First-principles data

Formula	Symmetry	Method	Dual-sign Seebeck coefficient at 600 K [μV/K]
HgSnS	P2_1/m, #11	Boltzmann transport in two models of scattering (r2SCAN's bands fitted to HSE06's, with spin-orbit coupling)	61